tetragonal Ge2 O6 Ti1 in P42/mnm, temperature: 300 / Boltzmann equation in r2SCAN+U+rVV10 / r2SCAN+U+rVV10 mean lattice thermal conductivity κl at 300 K 21.2 W m-1 K-1 / lattice thermal conductivity along the least conductive direction at 300 K (BTE, r2SCAN+U) 19.43 W m-1 K-1 / ratio of κph along the most conductive direction to that along the least conductive (300 K, Boltzmann equation, r²SCAN+U) 1.28 / mean relative phonon linewidth at 300 K (BTE, r2SCAN+U) 1.39 % / coherence fraction κC/κL at 300 K (r2SCAN+U, BTE) 3.30 %